{"compound": "fluorite-type PtAl2", "space_group": "Fm-3m", "method": "r²SCAN", "unit cell volume [Å³]": 205.8, "number of formula units Z": 4}
{"compound": "Ba4SrLa3Te8", "space_group": "R-3m", "method": "r2SCAN+rVV10", "unit cell volume (hexagonal axes, Z = 3) [Å³]": 1829}
{"compound": "GaB5N5As", "space_group": "P1", "method": "PBE+D3(BJ)", "remark": "doubtful: it relaxed to a cell whose proportions differ from the given one's by over 8%", "unit cell volume (12 atoms) [Å³]": 147.2}
{"compound": "Na4TlCu3F12", "space_group": "Im-3", "method": "r2SCAN+U", "unit cell volume (40 atoms) [Å³]": 526.8}
{"compound": "monoclinic Al1 In1 Ni2 O5", "space_group": "C2/m, no. 12", "method": "r2SCAN+U", "unit cell volume (36 atoms) [Å³]": 382.3}
{"compound": "Sr3Rh6Bi5", "space_group": "Pmmn", "method": "r²SCAN", "unit cell volume (Z = 2) [Å³]": 658.8}
{"compound": "rhombohedral B2 Ca1 O6 Sn1", "space_group": "R-3, no. 148", "method": "PBE", "unit cell volume (hexagonal axes, Z = 3) [Å³]": 341.1}
{"compound": "orthorhombic Pb1 Sn1 Te3 Zn1", "space_group": "Imm2, no. 44", "method": "LDA", "unit cell volume [Å³]": 338.5, "number of atoms in the cell": 12, "volume per atom [Å³]": 28.21}
{"compound": "PuPb", "space_group": "Cmmm", "method": "HSE06", "unit cell volume [Å³]": 115.8, "number of formula units Z": 2}
{"compound": "PdPtNi2GeSi", "space_group": "P4mm", "method": "HSEsol", "unit cell volume [Å³]": 75.65, "number of formula units Z": 1}
{"compound": "monoclinic In3 La6 P1 Se2", "space_group": "C2/m, no. 12", "method": "HSE06", "unit cell volume (24 atoms) [Å³]": 753.0}
{"compound": "SrCuSn2Si", "space_group": "I4mm", "method": "MS1", "unit cell volume [Å³]": 229.1, "number of formula units Z": 2}
{"compound": "cubic Cl12 Cs3 In5", "space_group": "Im-3m, no. 229", "method": "r2SCAN+rVV10", "unit cell volume (Z = 2) [Å³]": 1226, "volume per atom [Å³]": 30.65}
{"compound": "Cu2CoRhO4", "space_group": "C2/m", "method": "r²SCAN", "unit cell volume [Å³]": 171.7, "number of formula units Z": 2}
{"compound": "hexagonal Al1 C1 Nb1 W1", "space_group": "P63mc, no. 186", "method": "WC", "unit cell volume (8 atoms) [Å³]": 110.4}
{"compound": "rhombohedral N1 Nd2", "space_group": "R-3m, no. 166", "method": "r²SCAN", "unit cell volume (hexagonal axes) [Å³]": 220.2, "number of formula units Z": 3, "volume per atom [Å³]": 24.47}
{"compound": "monoclinic As1 Ba1 H1", "space_group": "P21/m, no. 11", "method": "PBEsol0+SOC", "unit cell volume (6 atoms) [Å³]": 152.0}
{"compound": "orthorhombic Ga1 Ir1", "space_group": "Pnma, no. 62", "method": "r²SCAN", "unit cell volume [Å³]": 120.8, "number of atoms in the cell": 8}
{"compound": "D88 pentatitanium trisilicide", "method": "PBEsol", "unit cell volume (16 atoms) [Å³]": 240.6, "volume per atom [Å³]": 15.04}
{"compound": "monoclinic palladium diselenide", "method": "r²SCAN", "unit cell volume [Å³]": 252.1, "number of atoms in the cell": 12}
{"compound": "NiMn(PO4)2", "space_group": "R3", "method": "r2SCAN+U", "unit cell volume (hexagonal axes, Z = 9) [Å³]": 1230, "volume per atom [Å³]": 11.39}
{"compound": "monoclinic Co6 Pd1 Pt1 Ti8", "space_group": "P2/m, no. 10", "method": "PBEsol", "remark": "doubtful", "unit cell volume [Å³]": 214.3, "number of formula units Z": 1}
{"compound": "In2SbP", "space_group": "P-4m2", "method": "PET-OMAD-S (machine-learned potential)", "unit cell volume (4 atoms) [Å³]": 118.9}
{"compound": "tetragonal Hf1 Si1 Ti1", "space_group": "P4/nmm, no. 129", "method": "PET-OMat-S (machine-learned potential)", "unit cell volume (Z = 2) [Å³]": 103.6, "volume per atom [Å³]": 17.27}